DFT results

Ru2RhCo in P2/m was studied in LDA, where its conventional cell volume equals 49.79 Å³ and its number of atoms in the cell equals 4.
Within r2SCAN, Ba2MgGa4Sn3 in P-4m2 is found to have a conventional cell volume (Z = 1) of 267.9 Å³.
Ni2IrCo5Si4 in I-42m, No. 121 was studied in r2SCAN+rVV10, where its conventional cell volume (Z = 2) equals 293.7 Å³.
Y2Al3N5 in R-3m was studied in AM05, where its conventional cell volume (hexagonal axes) equals 320.0 Å³ and its number of atoms in the cell equals 30.
Cr2Nb in P6_3/mmc, No. 194 was studied in r2SCAN, where its conventional cell volume (12 atoms) equals 165.8 Å³.
In4BPAs4 in Imm2, No. 44 was studied in r2SCAN, where its conventional cell volume equals 489.9 Å³ and its number of formula units Z equals 2.
Within r2SCAN+rVV10, NpO2Br2 in I4/mmm, No. 139 is found to have a conventional cell volume (10 atoms) of 257.4 Å³.
Within r2SCAN+rVV10, CdTe in P6_422, No. 181 is found to have a conventional cell volume (Z = 3) of 184.9 Å³.
AlB7N4P4 in Cm, No. 8 was studied in rVV10, where its conventional cell volume equals 359.4 Å³ and its number of formula units Z equals 2.
CuRu2Mo3 in P4/mmm, No. 123 was studied in PBEsol, where its conventional cell volume (6 atoms) equals 84.36 Å³.
Within r2SCAN, PtRh in R-3m, No. 166 is found to have a conventional cell volume (hexagonal axes) of 87.06 Å³ and a number of atoms in the cell of 6.
Within r2SCAN, Zn3AgBa in Fmm2, No. 42 is found to have a conventional cell volume (20 atoms) of 451.0 Å³.
Ag2HgGeSe4 in I-42m was studied in SevenNet-0 (machine-learned potential), where its conventional cell volume (16 atoms) equals 443.5 Å³ and its volume per atom equals 27.72 Å³.
Within r2SCAN, Sr3Nb6Si4O26 in Cm is found to have a conventional cell volume (Z = 2) of 1074 Å³.
Within r2SCAN, GaCoV in P6_3/mmc, No. 194 is found to have a conventional cell volume of 73.26 Å³, a number of atoms in the cell of 6 and a volume per atom of 12.21 Å³.
Within PBE, ScNbO4 in P21/c is found to have a conventional cell volume (Z = 2) of 133.4 Å³.